We ran PET-MAD, harmonic, on a structure that the potential relaxed and DFT didn't on Sr3ScInSb4 in Pmn21 and found that its first phononic band gap edge ratio from a machine-learned interatomic potential (upper/lower, 1 when there is no gap) is 1.17, its E_ZP (ML potential) is 21.0 meV/atom and its MLIP vibrational entropy S_vib at 298 K is 389.7 J/(mol K).
We ran PET-MAD, harmonic, on a structure that the potential relaxed and DFT didn't on Sr3SnOS4 in No. 217 and found that its first phononic band gap edge ratio from a machine-learned interatomic potential (upper/lower, 1 when there is no gap) is 1.65, its E_ZP (ML potential) is 38.3 meV/atom and its MLIP vibrational entropy S_vib at 298 K is 298.8 J/(mol K).
When Y3CuAs2O2 in Pnma is calculated with PET-MAD, harmonic, on a structure that the potential relaxed and DFT didn't, the first phononic band gap edge ratio from a machine-learned interatomic potential (upper/lower, 1 when there is no gap) is 1.16, the E_ZP (ML potential) is 40.9 meV/atom and the MLIP vibrational entropy S_vib at 298 K is 236.0 J/(mol K).
When CaB2O4 in No. 14 is calculated with a learned potential, harmonic, on a structure that the potential relaxed and DFT didn't, the first phononic band gap edge ratio from a machine-learned interatomic potential (upper/lower, 1 when there is no gap) is 1, the E_ZP (ML potential) is 112.8 meV/atom and the MLIP vibrational entropy S_vib at 298 K is 74.2 J/(mol K). In experiments on CaB2O4 (orthorhombic), the standard entropy is 105 J/(mol K) (298 K).
When InGa3S6 in P-31m is calculated with PET-MAD, harmonic, on a structure that the potential relaxed and DFT didn't, the first phononic band gap edge ratio from a machine-learned interatomic potential (upper/lower, 1 when there is no gap) is 1.12, the E_ZP (ML potential) is 39.8 meV/atom and the MLIP vibrational entropy S_vib at 298 K is 294 J/(mol K).
When Y3MnO6 in No. 36 is calculated with PET-OMat, harmonic, on a structure that the potential relaxed and DFT didn't, the first phononic band gap edge ratio from a machine-learned interatomic potential (upper/lower, 1 when there is no gap) is 1, the E_ZP (ML potential) is 56.3 meV/atom and the MLIP vibrational entropy S_vib at 298 K is 215 J/(mol K).
When ZnGa2SiO6 in No. 10 is calculated with PET-MAD, harmonic, on a structure that the potential relaxed and DFT didn't, the first phononic band gap edge ratio from a machine-learned interatomic potential (upper/lower, 1 when there is no gap) is 1.06, the E_ZP (ML potential) is 78.8 meV/atom and the MLIP vibrational entropy S_vib at 298 K is 160 J/(mol K).
When CsInZr6F26 in P3m1 is calculated with a learned potential, harmonic, on a structure that the potential relaxed and DFT didn't, the first phononic band gap edge ratio from a machine-learned interatomic potential (upper/lower, 1 when there is no gap) is 1.03, the E_ZP (ML potential) is 54.5 meV/atom and the MLIP vibrational entropy S_vib at 298 K is 799 J/(mol K).
When BSF7 in P213 is calculated with a learned potential, harmonic, on a structure that the potential relaxed and DFT didn't, the first phononic band gap edge ratio from a machine-learned interatomic potential (upper/lower, 1 when there is no gap) is 1.14, the E_ZP (ML potential) is 81.1 meV/atom and the MLIP vibrational entropy S_vib at 298 K is 216.9 J/(mol K).
We ran PET-OMat, harmonic, on a structure that the potential relaxed and DFT didn't on LaMnHfO5 in No. 157 and found that its first phononic band gap edge ratio from a machine-learned interatomic potential (upper/lower, 1 when there is no gap) is 1.03, its E_ZP (ML potential) is 59.5 meV/atom and its MLIP vibrational entropy S_vib at 298 K is 171.2 J/(mol K).
When BaAl2ZrO6 in No. 2 is calculated with PET-MAD, harmonic, on a structure that the potential relaxed and DFT didn't, the first phononic band gap edge ratio from a machine-learned interatomic potential (upper/lower, 1 when there is no gap) is 1.06, the E_ZP (ML potential) is 73.2 meV/atom and the MLIP vibrational entropy S_vib at 298 K is 190 J/(mol K).
We ran a learned potential, harmonic, on a structure that the potential relaxed and DFT didn't on NaPd3Hg5 in No. 191 (element: Na) and found that its first phononic band gap edge ratio from a machine-learned interatomic potential (upper/lower, 1 when there is no gap) is 1, its E_ZP (ML potential) is 18.0 meV/atom, its MLIP vibrational entropy S_vib at 298 K is 439.2 J/(mol K), its sodium phonon band centre from a machine-learned interatomic potential is 82 1/cm and its single-axis rms vibrational amplitude of sodium at 298 K with a machine learning interatomic potential is 0.290 Å.